{"formula": "Mg₂HgZn₂Se₅", "sg": "#119", "case": "negative charge carriers (e⁻)", "xc": "HSE06 + spin-orbit coupling", "S at carrier concentration 1e+18 cm⁻³ and T = 900 K [uV/K]": -405, "S at carrier concentration 1e+19 cm⁻³ and T = 900 K [uV/K]": -215, "S at carrier concentration 1e+20 cm⁻³ and T = 900 K [uV/K]": -71}
{"formula": "CuGaTeS", "sg": "#9", "case": "negative charge carriers (e⁻)", "xc": "r2SCAN + spin-orbit coupling", "S at carrier concentration 1e+18 cm⁻³ and T = 900 K [uV/K]": -435, "S at carrier concentration 1e+19 cm⁻³ and T = 900 K [uV/K]": -263, "S at carrier concentration 1e+20 cm⁻³ and T = 900 K [uV/K]": -166}